Calculated properties

YSbO4 (P-1, no. 2)
functional: DFT (r2SCAN)
energy separation between the two highest valence bands: 0.08 eV

Cs3CoBr5 (I4/mcm), (110) surface, ending in half a plane of Cs2Br2 over Cs, from the bulk band edges
functional: r2SCAN+U+rVV10
surface ionization potential (IP): 6.09 eV